DFT results

Compound & Space group & Case & Theory & Result \\
\hline
CsRbO2 & Aem2 & C2 order with 50% unlike pairs & SevenNet-l3i5 (machine-learned potential) & energy relative to the C2/c order 1.467 meV/atom \\
Zr$_4$GaGe & I422 & - & r²SCAN & permittivity at 633 nm (ε1) 3.1; permittivity at 633 nm (ε2) 17 \\
Cu$_2$Zn$_3$ & P$\bar{3}$m1 & - & r²SCAN & volume 14.1 Å³ per atom \\
Bi$_7$SbS$_{12}$ & Pm & - & r²SCAN+D3(BJ) & mean electron effective mass 0.50 electron masses \\
BaPdCuGa & R3m & - & r²SCAN & elastic constant (C11) 111 GPa; elastic constant (C12) 53.0 GPa; elastic constant (C13) 28.6 GPa; elastic constant (C33) 86.8 GPa; elastic constant (C44) 9.9 GPa; elastic constant (C14) -1.1 GPa \\
IrBr$_2$Cl & C2/m & - & r²SCAN+rVV10 & electrons per atom (filled shells, Ir 5d) 7.6; band centre from the valence band top (filled shells, Ir 5d) -2.41 eV; electrons per atom (filled shells, Br 4p) 5.2; band centre from the valence band top (filled shells, Br 4p) -3.35 eV; electrons per atom (filled shells, Cl 3p) 5.3; band centre from the valence band top (filled shells, Cl 3p) -3.97 eV \\
C$_8$H$_8$Br$_2$Pt & P2$_1$/c & - & r²SCAN+rVV10 & formation energy 0.00 eV per atom \\
Ac2SiBr2 & P-3m1 & - & r²SCAN+rVV10 & quadrupole coupling size (Br) 15.9 MHz; highest NQR line (Br) 7.94 MHz \\